Simulation summary

GaFe₂Mn (space group Immm) by HISS → total magnetic moment per formula unit 9.06 Bohr magnetons
Co₂FeScB₂ (space group Cmmm) by PBE → total magnetic moment 1.22 μB/formula unit
Ti₂Ge (space group P6₃/mmc) by r²SCAN+rVV10 → total spin moment 0.00 μB per formula unit
UCu₂Cs₂S₄ (space group C2/m) by r²SCAN+rVV10 → magnetic moment 0.00 μB/formula unit
PtCo₆Ge₄ (space group P3m1) by r2SCAN (remark: another spin order may be lower) → net magnetic moment 6.59 μB per formula unit
Al₇In₂Zn₂P₉ (space group Imm2) by r²SCAN+rVV10 → net moment 0.00 μB/formula unit
GaAlMn₂N (space group P4/mmm) by rSCAN (remark: another spin order may be lower) → total spin moment 6.02 μB/formula unit
Ba₂₄Ge₇O₄₀N (space group I-4m2) by r2SCAN (remark: the magnetic order is undecided) → total spin moment 1.00 μB per formula unit
ZnNiLi₄Si₂ (space group P-4m2) by PBE → total spin moment per formula unit 0.00 μB
Al₂NiCo₃Ir₂ (space group Pmmm) by PBEsol (remark: another spin order may be lower) → magnetic moment 5.00 μB per formula unit
cadmium germanium nitride (space group I-42d) by HSEsol → magnetic moment 0.00 μB/formula unit
Pb₃In (space group Pm-3m) by r2SCAN → total magnetic moment per formula unit 0.00 Bohr magnetons